We ran r²SCAN on cubic La3In2Ga3O12 (space group Ia-3d, no. 230) (T = 600 K) and found that its 50% quantile of the κL-weighted phonon frequency distribution for a 100 nm grain size is 51 cm^-1 and its 90% quantile of the κL-weighted phonon frequency distribution for a 100 nm grain size is 155 cm^-1. When RbZn2(HPO4)(PO4) (space group P-1) (at 300 K) is calculated with r²SCAN, the 50% quantile of the κL-weighted phonon frequency distribution for a 100 nm grain size is 39 cm^-1 and the 90% quantile of the κL-weighted phonon frequency distribution for a 100 nm grain size is 116 cm^-1. We ran r²SCAN on monoclinic ZnPdGaO4 (space group C2/m, no. 12) (T = 300 K) and found that its 50% quantile of the κL-weighted phonon frequency distribution for a 100 nm grain size is 86 cm^-1 and its 90% quantile of the κL-weighted phonon frequency distribution for a 100 nm grain size is 212 cm^-1. We ran r²SCAN on BaSr2Y6O12 (space group P-6) (at 600 K) and found that its 50% quantile of the κL-weighted phonon frequency distribution for a 100 nm grain size is 92 cm^-1 and its 90% quantile of the κL-weighted phonon frequency distribution for a 100 nm grain size is 238 cm^-1. We ran r²SCAN+rVV10 on rhombohedral Sr6N2Te3 (space group R-3c, no. 167) (T = 600 K) and found that its 50% quantile of the κL-weighted phonon frequency distribution for a 100 nm grain size is 43 cm^-1 and its 90% quantile of the κL-weighted phonon frequency distribution for a 100 nm grain size is 149 cm^-1. When cubic potassium cesium antimonide (space group Fm-3m, no. 225) (T = 300 K) is calculated with r²SCAN+rVV10, the 50% quantile of the κL-weighted phonon frequency distribution for a 100 nm grain size is 35 cm^-1 and the 90% quantile of the κL-weighted phonon frequency distribution for a 100 nm grain size is 107 cm^-1. When zircon-type terbium(III) arsenate (T = 600 K) is calculated with r²SCAN, the 50% quantile of the κL-weighted phonon frequency distribution for a 100 nm grain size is 76 cm^-1 and the 90% quantile of the κL-weighted phonon frequency distribution for a 100 nm grain size is 254 cm^-1. When MgSn(AsO4)2 (space group C2/m) (at 600 K) is calculated with r²SCAN, the 50% quantile of the κL-weighted phonon frequency distribution for a 100 nm grain size is 88 cm^-1 and the 90% quantile of the κL-weighted phonon frequency distribution for a 100 nm grain size is 270 cm^-1. When tetragonal CrSnRuO6 (space group P42nm, no. 102) (T = 300 K) is calculated with r²SCAN+U, the 50% quantile of the κL-weighted phonon frequency distribution for a 100 nm grain size is 113 cm^-1 and the 90% quantile of the κL-weighted phonon frequency distribution for a 100 nm grain size is 254 cm^-1. We ran r²SCAN on tetragonal Sr2AlO3F (space group P4/nmm, no. 129) (T = 600 K) and found that its 50% quantile of the κL-weighted phonon frequency distribution for a 100 nm grain size is 110 cm^-1 and its 90% quantile of the κL-weighted phonon frequency distribution for a 100 nm grain size is 492 cm^-1. We ran r²SCAN on rhombohedral calcium hafnium oxide (space group R-3, no. 148) (T = 600 K) and found that its 50% quantile of the κL-weighted phonon frequency distribution for a 100 nm grain size is 74 cm^-1 and its 90% quantile of the κL-weighted phonon frequency distribution for a 100 nm grain size is 222 cm^-1. When K2Na2CeO4 (space group C2/m) (at 300 K) is calculated with r²SCAN, the 50% quantile of the κL-weighted phonon frequency distribution for a 100 nm grain size is 70 cm^-1 and the 90% quantile of the κL-weighted phonon frequency distribution for a 100 nm grain size is 235 cm^-1.